DFT results

Crystal; Space group; Method; Mn spin moment [μB]
2-MnP4; P-1; r2SCANh; 0.00